First-principles data

| formula | symmetry | system | theory | result |
|---|---|---|---|---|
| BiCrO3 | R3c | - | MACE-MPA-0 (machine-learned potential) | lowest optical phonon at the zone centre (negative if imaginary) 84.34 cm⁻¹ |
| Sr2(CN2)ICl | Cm | - | DFT-HSE06 | computed band gap 5.24 eV |
| Rb2AlTe3O12 | R-3m | - | DFT-r2SCAN | plasma frequency 0.78 eV; rms Fermi velocity 1.00 ×10⁵ m/s; resistivity times mean free path 86.7 ×10⁻¹⁶ Ω m²; lowest plasma frequency 0.62 eV; highest plasma frequency 1.03 eV; resistivity times mean free path along best axis 52.6 ×10⁻¹⁶ Ω m² |
| SrNb2O6 | C2/m | evaluated at temperature T = 600 K | DFT-r2SCAN | lattice thermal conductivity within one 100 nm grain (a) 2.1 W/(m K); lattice thermal conductivity within one 100 nm grain (b) 3.9 W/(m K); lattice thermal conductivity within one 100 nm grain (c) 1.7 W/(m K) |